At the r2SCAN level, triclinic Mn22GeC6 in P-1 shows a number of 3d electrons per manganese atom in filled states of 5.7, an E_F-referenced center of mass of the occupied Mn 3d partial DOS of -2.91 eV, a number of 4s electrons per germanium atom in filled states of 1.5, an E_F-referenced center of mass of the occupied Ge 4s partial DOS of -9.92 eV, a number of 4p electrons per germanium atom in filled states of 3.4 and an E_F-referenced center of mass of the occupied Ge 4p partial DOS of -4.30 eV.
According to r²SCAN+rVV10, cubic BiIn2Hg in Fm-3m has a free-carrier plasma energy without interband screening of 6.92 eV, a lowest plasmon energy of 10.96 eV, an opaque-surface solar absorptance α_sol of 29 %, a luminous transmittance T_lum for a 10 nm thin film of 7 % and an average interband dielectric loss factor ε″ over the 800–2500 nm band of 34.
According to r2SCAN, NiAs-type vanadium phosphide has a number of 3d electrons per vanadium atom in filled states of 4.0, an E_F-referenced center of mass of the occupied V 3d partial DOS of -2.21 eV, a number of 3p electrons per phosphorus atom in filled states of 3.7 and an E_F-referenced center of mass of the occupied P 3p partial DOS of -3.99 eV.
At the HSE06 + SOC level, electron carriers in orthorhombic SnMg2GeN4 in Pmn21 shows a peak thermoelectric power factor per relaxation time at room temperature of 1.9 ×10¹⁰ W/(m K² s), a peak thermoelectric power factor per relaxation time at 600 K of 5.3 ×10¹⁰ W/(m K² s) and a peak thermoelectric power factor per relaxation time at 900 K of 9.5 ×10¹⁰ W/(m K² s).
At the r2SCAN level, Pt2HfAl in P63/mmc shows an average volume per atom of 17 Å^3/atom.
At the r2SCAN level, tetragonal Ga4Ir5Ta in P4/mmm shows an imaginary part of the dielectric constant due to interband transitions at 3 eV of 14 and an imaginary part of the dielectric constant due to interband transitions at 5 eV of 11.
According to r2SCAN, monoclinic CuAgP2S6 in C2/c has a density ρ of 3.34 g/cc.
At the MACE-MPA-0 (machine-learned potential) level, cubic HfAg3NaS4 in P-43m shows an average volume per atom of 26 Å^3/atom.
At the r2SCAN level, tetragonal ZnCo2Nb in P4/mmm shows a Nb 4d contribution to N(E_F) in states per eV per Nb atom of 0.71, a Co 3d contribution to N(E_F) in states per eV per Co atom of 0.45 and a Zn 3d contribution to N(E_F) in states per eV per Zn atom of 0.010.
At the r2SCAN level, tetragonal Co5Zr4Hf in P4/mmm shows a log-log slope of magnetic moment versus volume of 1.66 and a B of 136 GPa.
According to r²SCAN+rVV10 shifted to the HSE06 gap, triclinic Na2IrO6H6 in P-1 has an index of refraction at 589 nm for light polarized 38° from the c-axis of 1.78, a principal refractive index at 589 nm (17° from b) of 1.87 and a refractive index at 589 nm in a direction 46° from the a axis of 1.92.
At the r2SCAN level, the (21-31) surface of Ca4RuO6 in R-3c shows a specific surface energy of 1.3 J/m².
According to HSE06, orthorhombic CN in Pnnm has a calculated energy gap of 5.3 eV.
At the r2SCAN level, Ba2Mn3As2O2 in I4/mmm shows a shear modulus of 44.4 GPa, a Young's modulus of 108 GPa, a transverse contraction ratio of 0.22, a density ρ of 5.82 g/cc, a B of 61.9 GPa and a universal elastic anisotropy (A_U) of 0.32.
According to r2SCAN, Au3Ti on amorphous ZrO2 (remark: a learned potential made the glass; this method failed a lab check: effective work function on HfO₂) has a WF_eff of 4.14 eV.
According to r2SCAN, Ca2Au3Sn2 in R-3m has an average volume per atom of 23 Å^3/atom.
At the r²SCAN+rVV10 level, La3MnAlSe7 in P63 (at 600 K) shows a κ_L along a of 0.64 W/m-K, a κ_lat (b axis) of 0.64 W/m-K and a lattice thermal conductivity κ_l in the c direction of 0.91 W/m-K.
At the r2SCAN level, monoclinic Sn3Pd2Ca3 in C2/m shows a volume-normalised absorption cross-section of a small spherical particle in water over 400–700 nm of 26 μm²/μm³ and a volume-normalised absorption cross-section of a small spherical particle in water over 700–1350 nm of 6.1 μm²/μm³.
According to r2SCAN, monoclinic Ga3ZnSc3 in C2/m has a formation enthalpy of -0.6 eV/atom.
At the r2SCAN level, tetragonal NpLi2NaS4 in I-4m2 shows a hull distance of 91 meV per atom, an E_coh per atom of 4.04 eV/atom, a density ρ of 4.19 g/cc and a formation energy with SOC of -1.491 eV/atom.
At the r2SCAN level, cubic Y4Se3S in Pm-3m (remark: metallic, and in good metals electrons carry most of the heat) shows a B/G of 2.26, a longitudinal speed of sound of 5.00 km/s, a v_t of 2.64 km/s, an average sound velocity of 2.95 km/s, a T_Debye of 308 K and a minimum lattice thermal conductivity of 0.70 W/m-K.
According to GW (G0W0 from r²SCAN), monoclinic Hf3Sr2O8 in C2/m has a calculated E_g (direct) of 6.97 eV, a quasiparticle weight at the valence band maximum of 0.78, a Z_CBM of 0.83, a calculated energy gap including spin-orbit interaction of 6.75 eV and a calculated E_g^dir (with SOC) of 6.95 eV.
At the r2SCAN level, K4ZnF6 in R-3c shows a principal component of the electric field gradient at the zinc site of 0.112 ×10²¹ V/m², a η of the EFG at Zn of 0.00, an absolute value of the nuclear quadrupole coupling constant of zinc of 0.331 MHz, a position of the highest-frequency peak in the zinc NQR spectrum of 0.099 MHz, a principal component of the electric field gradient at the fluorine site of 5.12 ×10²¹ V/m² and a η of the EFG at F of 0.15.
At the r2SCAN level, Ca2PtPuO6 in C2/m shows an electron effective mass of 14.00 m_0.